Calculated properties

| Crystal | Space group | System | Method | Result |
|---|---|---|---|---|
| LaNi$_4$Cu$_8$ | I4/mmm | - | r2SCAN | N(E$_F$) 0.50 per eV per atom |
| K$_3$TlBr$_4$ | I4/mmm | - | r²SCAN+rVV10 | electron effective mass m$_n$* (density of states) 0.93 m0; CB effective density of states at 300 K 2.3e+19 cm^-3; ΔE to next CB 0.05 eV; effective mass of holes 0.55 m0; m*$_{DOS}$,h 1.5 m0; VB effective density of states at 300 K 4.7e+19 cm^-3 |
| GaIn$_5$As$_3$Sb$_3$ | Pmm2 | +3.6% strain applied along the [100] axis | HSE06 | computed direct gap E$_g$,dir 0.250 eV |
| CsRbCd2P2 | P4mm | -1.6% biaxial strain in the (001) plane | HSE06 | lattice parameter along the a axis 4.468 Å; length of lattice vector c 8.677 Å; mass per unit volume 4.843 g/cc; avg. NN distance r$_{NN}$ 2.969 Å; minimum first-shell coordination distance d$_{min}$ of P 2.713 Å; longest center-to-vertex distance in the P coordination polyhedron 2.729 Å |